{"formula": "Ag14AuAl", "sg": "Amm2", "xc": "DFT (r2SCAN)", "Drude plasma energy ħΩ_p [eV]": 7.08, "√⟨v_F²⟩ [×10⁵ m/s]": 11.3, "electrical resistivity times electron MFP [×10⁻¹⁶ Ω m²]": 11.8, "lowest free-carrier plasma energy [eV]": 6.86, "maximum plasma frequency [eV]": 7.23, "ρλ product along the best axis [×10⁻¹⁶ Ω m²]": 11.5}
{"formula": "Y2Sc6O", "sg": "I4/mmm", "xc": "DFT (r2SCAN)", "Drude plasma energy ħΩ_p [eV]": 1.58, "√⟨v_F²⟩ [×10⁵ m/s]": 1.39, "electrical resistivity times electron MFP [×10⁻¹⁶ Ω m²]": 29.6, "lowest free-carrier plasma energy [eV]": 1.35, "maximum plasma frequency [eV]": 1.69, "ρλ product along the best axis [×10⁻¹⁶ Ω m²]": 26.1}